## Na4MgGe2Se6 in C2
r2SCAN results
phonon cut-off frequency ν_max: 323 cm-1
maximum ωLO(Γ): 323 cm-1
mean phonon frequency: 146 cm-1
Debye temp. (from avg. phonon frequency): 280 K
largest phonon band gap: 28 cm-1
energy of zero-point lattice vibrations: 27.1 meV per atom

## Pd12 Sn3 Te1 in #123
r2SCAN results
palladium 4d occupation number per atom: 9.4
centre of gravity of the occupied Pd 4d states with respect to the Fermi energy: -2.95 eV
tin 5s occupation number per atom: 1.4
centre of gravity of the occupied Sn 5s states with respect to the Fermi energy: -7.88 eV
tin 5p occupation number per atom: 2.4
centre of gravity of the occupied Sn 5p states with respect to the Fermi energy: -4.51 eV

## Mg1 Tl1 Y1 in #189
r2SCAN + SOC results
remark: The undoped crystal's own electrons and holes change the coefficient by 10 μV/K or more up to 10²⁰ per cm³ at 300 K, up to 10²⁰ at 600 K and up to 10²¹ at 900 K, and the second set's often at heavier doping and lower temperature too. Those values, of which some even have their sign reversed, hang on the overlap, and on giving electrons and holes the same relaxation time. r2SCAN can close a real gap. HSE06 gives these bands no gap
intrinsic Seebeck coefficient along the a axis at 300 K: -17 uV/K
intrinsic Seebeck coefficient along the a axis at 600 K: -34 uV/K
intrinsic Seebeck coefficient along the a axis at 900 K: -36 uV/K
Seebeck coefficient Sc of the undoped material at 300 K: -35 uV/K
Seebeck coefficient Sc of the undoped material at 600 K: -35 uV/K
Seebeck coefficient Sc of the undoped material at 900 K: -19 uV/K

## Au3Hf in contact with a-ZrO2
r2SCAN with HSE06 band edges results
remark: a learned potential made the glass; doubtful
p-SBH: 3.83 eV

## Mn3 O8 Ti1 in #2
r2SCAN+U results
G-modulus: 81 GPa
E-modulus: 211 GPa

## magnesium tungstate in #15, T = 300 K
r2SCAN+rVV10 results
50% thermal conductivity accumulation frequency at 100 nm grain size: 73 cm-1
90% thermal conductivity accumulation frequency at 100 nm grain size: 334 cm-1

## La2 Pd3 Pt1 Sb4 in #115
r2SCAN results
resistivity × MFP, worst axis: 40.1 ×10⁻¹⁶ Ω m²

## Zr2NbRh5 in Pbam
r2SCAN results
bare intraband plasma frequency ħω_p: 3.00 eV
minimum unscreened ħω_p over polarizations: 2.75 eV
energy of the lowest plasmon mode: 11.00 eV
solar absorptivity of the opaque material: 43 %
visible light transmittance of a 10 nm film: 18 %
hyperbolic window width: 0.00 eV

## AlVO4 in C2/m, Al vacancy, in the growth that favours it most
r2SCAN with HSE06 band edges results
remark: further charges may be stable
formation energy in the +3 charge state with the Fermi level at the valence band maximum: 1.75 eV
formation energy in the +2 charge state with the Fermi level at the valence band maximum: 2.54 eV
formation energy in the +1 charge state with the Fermi level at the valence band maximum: 4.08 eV
formation energy in the 0 charge state with the Fermi level at the valence band maximum: 5.92 eV
formation energy in the -1 charge state with the Fermi level at the valence band maximum: 7.71 eV
formation energy in the -3 charge state with the Fermi level at the valence band maximum: 10.74 eV

## Co7 Pt1 in #187
MACE-MPA-0 (machine-learned potential) results
atomic volume: 11.6 Å^3/atom

## Sn1 Ti3 in #59, cell parameters taken from Ti3Al
r2SCAN results
dimensionless electron–phonon coupling λel-ph: 0.761
electron mean free path λ (300 K): 1.805 nm

## Cu2 Se1 Te2 Zr1 in #12
HSE06 + SOC results
intrinsic electrical conductivity in the most conductive direction divided by the relaxation time at 300 K: 3.5e-05 ×10¹⁸ per Ω m s
intrinsic electrical conductivity in the most conductive direction divided by the relaxation time at 600 K: 0.030 ×10¹⁸ per Ω m s
intrinsic electrical conductivity in the most conductive direction divided by the relaxation time at 900 K: 0.35 ×10¹⁸ per Ω m s
undoped electrical conductivity over relaxation time along the second principal axis at 300 K: 9.6e-06 ×10¹⁸ per Ω m s
undoped electrical conductivity over relaxation time along the second principal axis at 600 K: 0.0084 ×10¹⁸ per Ω m s
undoped electrical conductivity over relaxation time along the second principal axis at 900 K: 0.10 ×10¹⁸ per Ω m s

## Fe1 Ni1 Rh2 in #123
r2SCAN + SOC results
MCA constant: 1.35 MJ/m³
MAE: 0.21 meV per magnetic atom
anisotropy field: 2.7 T
magnetic hardness parameter κ: 1.04
theoretical limit of the magnetic energy product (BH)_max: 311 kJ/m³
spin contribution to the magnetization: 1.25 T

## H3 O6 Rb1 Se2 in #19
HSE06 results
calculated lowest direct bandgap: 5.71 eV
calculated band-gap energy (incl. SOC): 5.63 eV
experiment: optical gap = 4.84 eV (single crystal, 293 K, optical absorption edge)

## SrF3 in P21/m
r2SCAN results
atomic volume: 14.0 Å^3/atom

## Nb1 P1 Ru1 in #62
r2SCAN+rVV10 results
atomic volume: 14.0 Å^3/atom

## Ga2 I6 Sn1 in #146, two-dimensional (2D) nanosheet, 2-layer stack
r2SCAN+D3(BJ) results
surface electron affinity (EA): 3.56 eV

## CaAl2Sb2O7 in R32
r2SCAN results
formation enthalpy: -2.51 eV atom⁻¹

## SrGeOSe2 in P212121, at 300 K
r2SCAN results
lattice component of thermal conductivity (κl): 1.0 W/m-K
lattice contribution to thermal conductivity in the isotopically pure limit: 1.1 W/m-K
polycrystalline lattice thermal conductivity (100 nm grain size): 0.85 W/m-K
phononic thermal diffusivity: 0.71 mm²/s
volumetric heat capacity at constant volume: 1.47 MJ/(m³ K)
heat-capacity-weighted anharmonic linewidth (% of frequency): 2.4

## Sn4 Ti1 W1 in #22
r2SCAN results
crystal density: 9.18 g cm⁻³
crystal binding energy relative to isolated atoms: 4.27 eV atom⁻¹
density of states at the Fermi level: 0.557 per eV per atom

## As1 Ba2 Bi1 Ca2 O1 in #107, conduction electrons
HSE06 + SOC results
600 K Seebeck coefficient when doped to 1e+18 carriers per cubic centimeter: -332 uV/K
600 K Seebeck coefficient when doped to 1e+19 carriers per cubic centimeter: -228 uV/K
600 K Seebeck coefficient when doped to 1e+20 carriers per cubic centimeter: -88 uV/K

## ThSi2-type yttrium disilicide, uniaxially strained by -3% along [100]
r2SCAN results
lowest Γ-point phonon frequency excluding acoustic modes (imaginary reported as negative): 101.6 cm-1

## C7H14O6P2 in #15
r2SCAN+rVV10 shifted to the HSE06 gap results
static index of refraction (electronic only): 1.56
electronic dielectric constant: 2.44
index of refraction at 589 nm: 1.57
Δn(λ → ∞): 0.030
birefringence Δn at 589 nm: 0.031
Abbe number (νd): 77

## Zn0.5Mn0.5Se in F-43m, random alloy
HSE06 results
calculated Eg: 2.69 eV

## Ba3Pd7Cu2 in R-3m
r2SCAN results
imaginary part of the interband dielectric function at 3 eV: 12
imaginary part of the interband dielectric function at 5 eV: 6.5

## monolayer WTeSe stacked on monolayer platinum disulfide
r2SCAN+rVV10 with HSE06 band edges results
conduction band lineup (top layer measured from the bottom layer): 0.337 eV

## beta-magnesium silicide, uniaxially strained by +1% along [111]
PBEsol results
lowest Γ-point phonon frequency excluding acoustic modes (imaginary reported as negative): 254.5 cm-1

## Cu2 S1 Si1 Te3 Zn1 in #8, N-for-S substitution (N_S), growth conditions most conducive to defect formation
r2SCAN with HSE06 band edges results
formation energy ΔEf with the Fermi level at the center of the bandgap: 2.46 eV

## Ag1 C2 In1 O6 in #148, N-for-O substitution (N_O)
r2SCAN, against HSE06's band edges results
energy of the defect's acceptor level (E_VBM = 0): 2.16 eV
depth of the deepest N level: 2.01 eV

## CaMg6Ga2 in P4/mmm
r2SCAN results
plasma frequency ωp: 5.31 eV
RMS Fermi velocity: 8.50 ×10⁵ m/s
ρλ: 15.7 ×10⁻¹⁶ Ω m²
minimum plasma frequency: 4.72 eV
ħω_p (max): 5.58 eV
figure of merit ρλ along the optimal transport axis: 14.7 ×10⁻¹⁶ Ω m²

## Ag1 Ga2 Pd7 in #139
r2SCAN results
resistivity × MFP, worst axis: 18.8 ×10⁻¹⁶ Ω m²

## Au3 Ni5 in #119
r2SCAN results
remark: doubtful
formation enthalpy: 0.13 eV atom⁻¹